According to GAM, ordered Cs0.75Rb0.25O [C2, #5] (remark: doubtful: it includes the strain energy of another functional's geometry) has an energy of mixing from CsO and RbO in the Cmce structure of 4.667 meV/atom.
According to SCAN+rVV10, Ni7Au2 [P-62m, #189] (remark: doubtful: it includes the strain energy of another functional's geometry) has an energy of formation of 0.14 eV per atom.
According to r2SCAN, YRuO3 [Pnma, #62] has a lowest optical phonon at the zone centre (negative if imaginary) of 94.57 cm⁻¹.
At the r2SCAN level, P(Te) (site 2 of 2) in ordered CdSe0.2Te0.8 [I-4m2, #119] (1 in every 12 substituted) shows a lattice constant a of 4.535 Å, a lattice constant c of 32.21 Å, a mean distance from the doped site to its 4 nearest neighbours of 2.512 Å and a change in volume per atom of -2.242 %.
At the r2SCAN level, RbK2PdF5 [P4/mbm, #127] shows a shear modulus of 14.9 GPa, a Young's modulus of 38.5 GPa, a Poisson ratio of 0.29, a density of 3.81 g/cm³, a hydrostatic bulk modulus of 30.8 GPa and a universal anisotropy index of 0.08.
At the r2SCAN level, Sr3Zn2Al4 [P-6m2, #187] shows a permittivity at 633 nm (ε1) of -4.5 and a permittivity at 633 nm (ε2) of 18.
According to r2SCAN, Ca2TiO4 [Fddd, #70] has a gap slope with pressure of 17.4 meV/GPa, a calculated gap slope with log volume of -1.65 eV, a calculated least direct gap slope with log volume of -1.27 eV and a hydrostatic bulk modulus of 94.7 GPa.
At the r2SCAN+rVV10 level, Tl3GdBr6 [P21/c, #14] shows a mean Bader basin volume (Tl) of 31.9 Å³, a mean Bader basin volume (Gd) of 17.0 Å³ and a mean Bader basin volume (Br) of 39.0 Å³.
At the r2SCAN level, chalcopyrite MgSiN2 [I-42d] shows a density of 3.16 g/cm³, an energy above competing phases of 33 meV/atom and a cohesive energy of 5.33 eV/atom. As measured, MgSiN2 (Pna21) has a density of 3.12 g/cm³ (X-ray density, X-ray powder diffraction).
According to r2SCAN, Np3(SH)S5 [Cmc21, #36] has a net spin moment (with spin-orbit coupling) of 9.61 μB per formula unit.
According to HSE06, D022 TaPd3 ((001) biaxial strain, ε = +1.5%) has a density of states within about 0.2 eV of the Fermi level of 0.282 states/eV per atom, a mean Fermi velocity of 6.724 10⁵ m/s, an energy relative to the unstrained cell of 6.851 meV/atom and a mean in-plane stress, positive in tension of 4.718 GPa.
At the HSE06+SOC level, electrons in ZnO [P3m1] shows a highest power factor over relaxation time (300 K) of 2.0 ×10¹⁰ W/(m K² s), a highest power factor over relaxation time (600 K) of 5.6 ×10¹⁰ W/(m K² s) and a highest power factor over relaxation time (900 K) of 10 ×10¹⁰ W/(m K² s).
At the r2SCAN+SOC level, Fe3Ni [P4/mmm, #123] shows an orbital moments (spins along c, Ni) of 0.065 μB and an orbital moments (spins along a, Ni) of 0.060 μB.
According to r2SCAN, CaY2Mg3 [P4/mmm] has a mean Bader charge (Ca) of 1.21 e, a mean Bader charge (Y) of 0.99 e and a mean Bader charge (Mg) of -1.06 e.
At the HSE06 level, Cu6CrO8 [Fm-3m, #225] shows an energy of formation of -0.85 eV per atom.
According to r2SCAN, the (001) surface of Ta4NiAl [P4/mcc] (no spin) has a surface energy of 2.86 J/m².
According to r2SCAN, amorphous Fe60Ti19B14Si7 alloy (remark: a learned potential made the glass) has a harmonic heat capacity (100 K) of 0.248 J/(g K), a harmonic heat capacity (150 K) of 0.350 J/(g K), a harmonic heat capacity (200 K) of 0.411 J/(g K), a harmonic heat capacity (250 K) of 0.448 J/(g K), a harmonic heat capacity (300 K) of 0.472 J/(g K) and a harmonic heat capacity (400 K) of 0.499 J/(g K).
According to r2SCAN+SOC, electrons in ZnSb2 [P21/c] (remark: The undoped crystal's own electrons and holes change the coefficient by 10 μV/K or more up to 10¹⁸ per cm³ at 600 K and up to 10¹⁹ at 900 K, and the second set's often at heavier doping and lower temperature too. Those values hang on the gap, and on giving electrons and holes the same relaxation time. r2SCAN usually makes a gap too narrow. HSE06 gives these bands a gap of 0.80 eV) has a Seebeck coefficient at 300 K (doping 1e+18 per cm³) of -382 μV/K, a Seebeck coefficient at 300 K (doping 1e+19 per cm³) of -223 μV/K, a Seebeck coefficient at 300 K (doping 1e+20 per cm³) of -109 μV/K and a Seebeck coefficient at 300 K (doping 1e+21 per cm³) of -29 μV/K.
According to r2SCAN, RbKCl2F8 [I-4, #82] has a mean electron mass of 5.70 electron masses.
According to r2SCAN, Gd2LuSbO7 [Imma, #74] has an energy above hull of 8 meV/atom, a cohesive energy of 6.33 eV/atom, a density of 8.14 g/cm³ and a formation energy with spin-orbit coupling of -3.158 eV/atom.
According to r2SCAN+U, MnSi(BO3)2 [R-3] has an energy above hull of 59 meV/atom and a density of 3.84 g/cm³.
At the r2SCAN+rVV10 level, Im-3m Li(100) on Fd-3m LaNi2(100), fit 4 shows a work of separation of 1.51 J/m², a shortest distance across of 2.43 Å and a contact potential of -0.551 eV.
According to r2SCAN, Ag [Fm-3m] (+1.6% uniaxial strain along [111]) has a lattice constant a of 4.115 Å, a density of 10.29 g/cm³, a mean distance to the nearest neighbour of 2.890 Å, a shortest distance from Ag to its first shell of neighbours of 2.890 Å, a longest distance from Ag to its first shell of neighbours of 2.929 Å and a mean transverse strain of -0.437 %. In experiments on unstrained Ag (Fm-3m), the density is 10.5 g/cm³ (bulk). In experiments on unstrained Ag (fcc, Fm-3m), a = 4.078 Å (293 K).
At the r2SCAN+rVV10 shifted to the HSE06 gap level, Cd(H2PO4)2·2H2O [P21/c, #14] shows a refractive index at 589 nm (perpendicular to the bc plane) of 1.54, a refractive index at 589 nm (along b) of 1.58 and a refractive index at 589 nm (along c) of 1.59.
At the WC level, IrGa [P63/mmc, #194] shows a lowest optical phonon at the zone centre (negative if imaginary) of 109.2 cm⁻¹.
At the r2SCAN level, clinopyroxene magnesium metagermanate shows a Frohlich binding (hole) of 321 meV and a Frohlich binding (electron) of 122 meV.
At the r2SCAN+D3(BJ) level, LaHBrI [R3m] (at 1.5 GPa) shows a calculated band gap of 3.63 eV.
At the r2SCAN level, AuInGa2 [P21/m, #11] shows an absorption of a small sphere in water (400 to 700 nm) of 7.3 μm²/μm³ and an absorption of a small sphere in water (700 to 1350 nm) of 2.2 μm²/μm³.
According to HSE06, Rb2InVBr6 [I4/m, #87] has a calculated least direct gap of 0.79 eV.
At the HSE06 level, the (011) surface of BaP2O6 [P212121] (ending in BaO over PO2, from the bulk band edges) shows a surface electron affinity of -0.28 eV.
At the r2SCAN level, Co2NiPtN [P4/mmm, #123] shows a magnetisation of 0.97 T and a spin polarisation at Fermi level of -81 %.
According to HSE06, LiLa4GaO8 [Cmmm, #65] has a highest vibration at Γ, without the longitudinal shift, in HSE06 of 716 cm⁻¹.